Formula & Space group & Theory & Remark & Result \\
\hline
Sc$_{2}$GaGe$_{2}$ & P4/mbm & DFT-r2SCAN & elastically unstable & elastic constant C$_{11}$ 71.3 GPa; elastic constant C$_{12}$ 105 GPa; elastic constant C$_{13}$ 61.5 GPa; elastic constant C$_{33}$ 166 GPa; elastic constant C$_{44}$ 57.3 GPa; elastic constant C$_{66}$ 24.1 GPa \\
Li$_{2}$TaNbO$_{6}$ & R3 & DFT-r2SCAN & - & elastic constant C$_{15}$ 0.7 GPa \\